| Crystal | Symmetry | Functional | Result |
|---|---|---|---|
| Ba2AuO2I | R-3m | DFT-r2SCAN | volume 29 A^3/atom |
| monoclinic BiMg2Ag3O6 | No. 12 | DFT-HSE06 | calculated energy gap 1.6 eV |